DFT results

crystal	space group	theory	result
NaIrH2Cl8	C2/m	r2SCAN+rVV10	sodium electric field gradient (V_zz) -0.64 ×10²¹ V/m²; sodium electric field gradient (EFG) asymmetry parameter 0.00; size of the Na NMR quadrupolar coupling C_Q 1.61 MHz; highest Na NQR frequency 0.803 MHz; hydrogen electric field gradient (V_zz) 2.25 ×10²¹ V/m²; hydrogen electric field gradient (EFG) asymmetry parameter 0.02
YbNi2	Fd-3m	DFT (r2SCAN)	ytterbium electric field gradient (V_zz) 0.00 ×10²¹ V/m²; nickel electric field gradient (V_zz) -2.39 ×10²¹ V/m²; nickel electric field gradient (EFG) asymmetry parameter 0.00; size of the Ni NMR quadrupolar coupling C_Q 9.36 MHz; highest Ni NQR frequency 4.68 MHz
Ca3Mn2O6	I4/mmm	r2SCAN+U	manganese electric field gradient (V_zz) -4.33 ×10²¹ V/m²; manganese electric field gradient (EFG) asymmetry parameter 0.00; size of the Mn NMR quadrupolar coupling C_Q 34.5 MHz; highest Mn NQR frequency 10.4 MHz
K2NaNpO5	Immm	DFT (r2SCAN)	potassium electric field gradient (V_zz) -3.44 ×10²¹ V/m²; potassium electric field gradient (EFG) asymmetry parameter 0.14; size of the K NMR quadrupolar coupling C_Q 5.02 MHz; highest K NQR frequency 2.52 MHz; sodium electric field gradient (V_zz) 0.81 ×10²¹ V/m²; sodium electric field gradient (EFG) asymmetry parameter 0.18
La2NiZnC	P4/mmm	DFT (r2SCAN)	carbon electric field gradient (V_zz) -2.93 ×10²¹ V/m²; carbon electric field gradient (EFG) asymmetry parameter 0.00
TiNi15Zn4	P4/mmm	DFT (r2SCAN)	titanium electric field gradient (V_zz) 0.07 ×10²¹ V/m²; titanium electric field gradient (EFG) asymmetry parameter 0.00; size of the Ti NMR quadrupolar coupling C_Q 0.389 MHz; highest Ti NQR frequency 0.083 MHz
Zn2Sn2AsP3	C2	DFT (r2SCAN)	arsenic electric field gradient (V_zz) -17.2 ×10²¹ V/m²; arsenic electric field gradient (EFG) asymmetry parameter 0.55; size of the As NMR quadrupolar coupling C_Q 129 MHz; highest As NQR frequency 67.7 MHz
SrPd2P2	I4/mmm	DFT (r2SCAN)	strontium electric field gradient (V_zz) -1.01 ×10²¹ V/m²; strontium electric field gradient (EFG) asymmetry parameter 0.00; size of the Sr NMR quadrupolar coupling C_Q 7.45 MHz; highest Sr NQR frequency 1.24 MHz; phosphorus electric field gradient (V_zz) 5.23 ×10²¹ V/m²; phosphorus electric field gradient (EFG) asymmetry parameter 0.00
MgHfAu2	P4/mmm	DFT (r2SCAN)	magnesium electric field gradient (V_zz) 0.25 ×10²¹ V/m²; magnesium electric field gradient (EFG) asymmetry parameter 0.00; size of the Mg NMR quadrupolar coupling C_Q 1.18 MHz; highest Mg NQR frequency 0.354 MHz; hafnium electric field gradient (EFG) asymmetry parameter 0.00
Ta5Al3B	P63/mcm	DFT (r2SCAN)	aluminum electric field gradient (V_zz) -2.46 ×10²¹ V/m²; aluminum electric field gradient (EFG) asymmetry parameter 0.66; size of the Al NMR quadrupolar coupling C_Q 8.71 MHz; highest Al NQR frequency 2.44 MHz; boron electric field gradient (V_zz) 0.56 ×10²¹ V/m²; boron electric field gradient (EFG) asymmetry parameter 0.00
CrNiRuRh	Pmmm	DFT (r2SCAN)	rhodium electric field gradient (V_zz) 2.40 ×10²¹ V/m²; rhodium electric field gradient (EFG) asymmetry parameter 0.77
CsTl2CdCl5	I4/mcm	r2SCAN+rVV10	cesium electric field gradient (V_zz) -1.62 ×10²¹ V/m²; cesium electric field gradient (EFG) asymmetry parameter 0.00; size of the Cs NMR quadrupolar coupling C_Q 0.134 MHz; highest Cs NQR frequency 0.029 MHz; thallium electric field gradient (V_zz) -7.97 ×10²¹ V/m²; thallium electric field gradient (EFG) asymmetry parameter 0.41